Calculated properties

formula	space group	method	result
KNaGeO₃	Pna2₁	r²SCAN	CV at 50 K 27.0 J/(mol K); CV at 100 K 64.2 J/(mol K); CV at 200 K 102.0 J/(mol K); CV at 298 K 120.0 J/(mol K); CV at 600 K 139.8 J/(mol K); CV at 1000 K 145.8 J/(mol K)
La₃CuAl₃Sn₂	P6̄2m	r²SCAN	E_hull 93 meV atom⁻¹; E_coh 4.27 eV atom⁻¹; D(EF) 0.45 per eV per atom; bare linear specific-heat coefficient γb 9.45 mJ/(mol K²); mass density 5.91 g/cm3; DFT+SOC formation energy -0.604 eV atom⁻¹